formula; symmetry; theory; result
Ag5PSe6; C2/m; r²SCAN; "interband ε2 (0.5 eV) 97; interband ε2 (0.75 eV) 46; interband ε2 (1 eV) 23; interband ε2 (1.25 eV) 14; interband ε2 (1.5 eV) 10; interband ε2 (2 eV) 5.4"
Cu₂SrBS₄; I4̄2m; r²SCAN; "interband ε2 (3 eV) 0.59; interband ε2 (5 eV) 6.5"
AlGaZr; Pnma; r²SCAN; "interband ε2 (3 eV) 18; interband ε2 (5 eV) 13"
MnKTe₂; I4̄m2; r2SCAN+rVV10; "interband ε2 (0.5 eV) 21; interband ε2 (0.75 eV) 8.8; interband ε2 (1 eV) 4.2; interband ε2 (1.25 eV) 3.3; interband ε2 (1.5 eV) 1.8; interband ε2 (2 eV) 0.12"
ZnIrCa₂; R3m; r2SCAN+rVV10; "interband ε2 (0.5 eV) 27; interband ε2 (0.75 eV) 29; interband ε2 (1 eV) 19; interband ε2 (1.25 eV) 17; interband ε2 (1.5 eV) 12; interband ε2 (2 eV) 14"
Ga₄Pt₃MgLa₂; P4̄m2; r²SCAN; "interband ε2 (3 eV) 7.7; interband ε2 (5 eV) 8.0"
Ga₂WZr₆; P6̄2m; r²SCAN; "interband ε2 (3 eV) 14; interband ε2 (5 eV) 9.4"
AuAg₂F₈; C2/m; r²SCAN; "interband ε2 (0.5 eV) 10; interband ε2 (0.75 eV) 3.3; interband ε2 (1 eV) 2.6; interband ε2 (1.25 eV) 9.3; interband ε2 (1.5 eV) 12; interband ε2 (2 eV) 9.9"